DFT results

[PBE] Fe2PtNi5 (Pmmm, #47) (remark: another spin order may be lower): magnetic moment per formula unit = 9.68 μB
[PBE0] nickel tantalate (P-421m, #113) (remark: another spin order may be lower): magnetic moment per formula unit = 2.00 μB
[PBE] Eu3SeF4 (R-3m): magnetic moment per formula unit = 21.00 μB
[r2SCAN] Na2SnIrO6 (P21/c): magnetic moment per formula unit = 0.00 μB
[r2SCAN] Lu5Pd2Bi (I4/mcm): magnetic moment per formula unit = 0.00 μB
[r2SCAN+rVV10] Zn2SnGeN4 (Pc, #7): magnetic moment per formula unit = 0.00 μB
[r2SCAN] Co4NiIr5 (P2/m, #10): magnetic moment per formula unit = 9.93 μB
[r2SCAN] LuHfO3Br (P21/c, #14): magnetic moment per formula unit = 0.00 μB
[LDA] infinite-layer LaNiO2: magnetic moment per formula unit = 0.00 μB
[r2SCAN+rVV10] MoTe4Br (P-1, #2): magnetic moment per formula unit = 0.00 μB
[r2SCAN+rVV10] europium orthosilicate (C2/m, #12): magnetic moment per formula unit = 14.0 μB
[PBE] PdCo (R-3m, #166): magnetic moment per formula unit = 2.15 μB
[LDA] TaCrN2 (P-3m1, #164): magnetic moment per formula unit = 0.00 μB
[HSE06+D3] HgCdSeS (R3m, #160): magnetic moment per formula unit = 0.00 μB
[AM05] Fe7Ni (R-3m, #166) (remark: another spin order may be lower): magnetic moment per formula unit = 18.64 μB
[r2SCAN] Cu6GaAl (P-6m2, #187): magnetic moment per formula unit = 0.00 μB
[r2SCAN] Nb3Al2C (P4132, #213): magnetic moment per formula unit = 0.00 μB
[r2SCAN+rVV10] beta-lithium phosphate (Pmn21, #31): magnetic moment per formula unit = 0.00 μB
[PBEsol] LiCa3YMg3S8 (R-3m): magnetic moment per formula unit = 0.00 μB
[r2SCAN+rVV10] cobalt(II,III) oxide (Fd-3m, #227) (remark: in its own antiferromagnetic order): magnetic moment per formula unit = 0.00 μB
[r2SCAN+rVV10] KCe2Te6 (Amm2, #38): magnetic moment per formula unit = 0.00 μB
[r2SCAN+D4] P14Se6 (P1, #1): magnetic moment per formula unit = 0.00 μB
[r2SCAN] La6RhBi3Se2 (C2/m, #12) (remark: the magnetic order is undecided): magnetic moment per formula unit = 1.82 μB
[PBE] HfZrVGeO8 (I-4, #82) (remark: another spin order may be lower): magnetic moment per formula unit = 1.00 μB